ScCu2 (space group I4/mmm) by DFT-r2SCAN → Im ε<sub>inter</sub> at ħω = 3 eV 11, Im ε<sub>inter</sub> at ħω = 5 eV 10
orthorhombic PdTi<sub>4</sub>N<sub>2</sub> (space group Cmcm, No. 63) by DFT-r2SCAN → Im ε<sub>inter</sub> at ħω = 0.5 eV 61, Im ε<sub>inter</sub> at ħω = 0.75 eV 46, Im ε<sub>inter</sub> at ħω = 1 eV 42, Im ε<sub>inter</sub> at ħω = 1.25 eV 30, Im ε<sub>inter</sub> at ħω = 1.5 eV 26, Im ε<sub>inter</sub> at ħω = 2 eV 18
monoclinic Ga<sub>4</sub>Cu<sub>2</sub>Ti<sub>3</sub> (space group C2/m, No. 12) by DFT-r2SCAN → Im ε<sub>inter</sub> at ħω = 0.5 eV 37, Im ε<sub>inter</sub> at ħω = 0.75 eV 32, Im ε<sub>inter</sub> at ħω = 1 eV 35, Im ε<sub>inter</sub> at ħω = 1.25 eV 28, Im ε<sub>inter</sub> at ħω = 1.5 eV 23, Im ε<sub>inter</sub> at ħω = 2 eV 15
tetragonal Au<sub>2</sub>Er<sub>5</sub>Sb (space group I4/mcm, No. 140) by DFT-r2SCAN → Im ε<sub>inter</sub> at ħω = 0.5 eV 51, Im ε<sub>inter</sub> at ħω = 0.75 eV 39, Im ε<sub>inter</sub> at ħω = 1 eV 38, Im ε<sub>inter</sub> at ħω = 1.25 eV 31, Im ε<sub>inter</sub> at ħω = 1.5 eV 21, Im ε<sub>inter</sub> at ħω = 2 eV 13
orthorhombic In<sub>3</sub>Ni<sub>2</sub>Ca (space group Cmcm, No. 63) by DFT-r2SCAN → Im ε<sub>inter</sub> at ħω = 3 eV 17, Im ε<sub>inter</sub> at ħω = 5 eV 7.0
Mg2Ir2B (space group Immm) by DFT-r2SCAN → Im ε<sub>inter</sub> at ħω = 0.5 eV 10, Im ε<sub>inter</sub> at ħω = 0.75 eV 16, Im ε<sub>inter</sub> at ħω = 1 eV 13, Im ε<sub>inter</sub> at ħω = 1.25 eV 11, Im ε<sub>inter</sub> at ħω = 1.5 eV 9.8, Im ε<sub>inter</sub> at ħω = 2 eV 7.9
hexagonal La<sub>5</sub>Ge<sub>3</sub>P (space group P6<sub>3</sub>/mcm, No. 193) by DFT-r2SCAN → Im ε<sub>inter</sub> at ħω = 0.5 eV 21, Im ε<sub>inter</sub> at ħω = 0.75 eV 25, Im ε<sub>inter</sub> at ħω = 1 eV 27, Im ε<sub>inter</sub> at ħω = 1.25 eV 21, Im ε<sub>inter</sub> at ħω = 1.5 eV 14, Im ε<sub>inter</sub> at ħω = 2 eV 15
rhombohedral Al<sub>4</sub>PdYGe<sub>2</sub> (space group R-3m, No. 166) by DFT-r2SCAN → Im ε<sub>inter</sub> at ħω = 0.5 eV 14, Im ε<sub>inter</sub> at ħω = 0.75 eV 25, Im ε<sub>inter</sub> at ħω = 1 eV 15, Im ε<sub>inter</sub> at ħω = 1.25 eV 14, Im ε<sub>inter</sub> at ħω = 1.5 eV 11, Im ε<sub>inter</sub> at ħω = 2 eV 23
rhombohedral Ta<sub>3</sub>TiCa<sub>3</sub>N<sub>8</sub> (space group R-3m, No. 166) by DFT-r2SCAN → Im ε<sub>inter</sub> at ħω = 0.5 eV 12, Im ε<sub>inter</sub> at ħω = 0.75 eV 2.3, Im ε<sub>inter</sub> at ħω = 1 eV 2.3, Im ε<sub>inter</sub> at ħω = 1.25 eV 0.37, Im ε<sub>inter</sub> at ħω = 1.5 eV 0.17, Im ε<sub>inter</sub> at ħω = 2 eV 0.54
hexagonal CrCaGe<sub>3</sub> (space group P6<sub>3</sub>/mmc, No. 194) by DFT-r2SCAN → Im ε<sub>inter</sub> at ħω = 0.5 eV 9.2, Im ε<sub>inter</sub> at ħω = 0.75 eV 9.1, Im ε<sub>inter</sub> at ħω = 1 eV 7.9, Im ε<sub>inter</sub> at ħω = 1.25 eV 16, Im ε<sub>inter</sub> at ħω = 1.5 eV 27, Im ε<sub>inter</sub> at ħω = 2 eV 28
tetragonal RhRuLa<sub>2</sub>P<sub>2</sub>O<sub>2</sub> (space group P-4m2, No. 115) by DFT-r2SCAN → Im ε<sub>inter</sub> at ħω = 0.5 eV 0.01, Im ε<sub>inter</sub> at ħω = 0.75 eV 0.61, Im ε<sub>inter</sub> at ħω = 1 eV 4.8, Im ε<sub>inter</sub> at ħω = 1.25 eV 6.5, Im ε<sub>inter</sub> at ħω = 1.5 eV 5.7, Im ε<sub>inter</sub> at ħω = 2 eV 12
tetragonal Sn<sub>2</sub>PdRhCa (space group P4/nmm, No. 129) by DFT-r2SCAN → Im ε<sub>inter</sub> at ħω = 3 eV 6.6, Im ε<sub>inter</sub> at ħω = 5 eV 6.3
Ca4ScHf3As8 (space group R-3m) by DFT-r2SCAN → Im ε<sub>inter</sub> at ħω = 3 eV 5.6, Im ε<sub>inter</sub> at ħω = 5 eV 11
Nb2CoPt (space group P4/mmm) by DFT-r2SCAN → Im ε<sub>inter</sub> at ħω = 3 eV 19, Im ε<sub>inter</sub> at ħω = 5 eV 12
Sc2IrPdGa4 (space group Amm2) by DFT-r2SCAN → Im ε<sub>inter</sub> at ħω = 3 eV 13, Im ε<sub>inter</sub> at ħω = 5 eV 9.1
trigonal La<sub>3</sub>Sb<sub>2</sub>Se (space group P-3m1, No. 164) by r2SCAN+rVV10 → Im ε<sub>inter</sub> at ħω = 0.5 eV 6.6, Im ε<sub>inter</sub> at ħω = 0.75 eV 2.0, Im ε<sub>inter</sub> at ħω = 1 eV 0.96, Im ε<sub>inter</sub> at ħω = 1.25 eV 1.1, Im ε<sub>inter</sub> at ħω = 1.5 eV 4.2, Im ε<sub>inter</sub> at ħω = 2 eV 7.8